Y₄Rh₂Ag (R3̄m, no. 166)
functional: r²SCAN
number of electrons in occupied 4d states per Y atom: 2.0
mean energy of the filled yttrium 4d states measured from the Fermi level: -2.01 eV
number of electrons in occupied 4d states per Rh atom: 8.4
mean energy of the filled rhodium 4d states measured from the Fermi level: -2.54 eV
number of electrons in occupied 4d states per Ag atom: 9.7
mean energy of the filled silver 4d states measured from the Fermi level: -5.61 eV